Computed values

Task: estimate the PET-OMAD-S (machine-learned potential) result for Pt substituting for Ga in Sc2AgGa (Fm-3m) (1 in 8).
Answer: energy of substitution -1.40 eV

Q: What does HSE06 hybrid DFT give for tetragonal Al₄MnCu (#123) (remark: doubtful: it includes the strain energy of another functional's geometry)?
A: The formation energy from the elements is 0.06 eV/atom.